1. HfCuB (space group Cmcm, #63): r²SCAN reflectance (450 nm) 45 %, reflectance (550 nm) 46 %, reflectance (633 nm) 49 %, reflectance (650 nm) 49 %
2. monoclinic Cu2SiS3, electrons: HSE06 + spin-orbit coupling highest power factor over relaxation time (with a coefficient of at least 100 microvolt per K, 300 K) 12 ×10¹⁰ W/(m K² s)
3. C15H15ClCuN3 (space group Cmc21, #36): r2SCAN+rVV10 mean Bader basin volume (N) 13.3 Å³, mean Bader basin volume (H) 6.3 Å³, mean Bader basin volume (Cu) 13.0 Å³, mean Bader basin volume (C) 11.7 Å³, mean Bader basin volume (Cl) 31.1 Å³
4. Rb2CoCrS4 (space group Fddd, #70): r2SCAN+rVV10 effective density of valence states at 300 K 6.2e+20 per cm³, distance to the next valence band of its spin 0.00 eV, distance to the valence top of the other spin 0.73 eV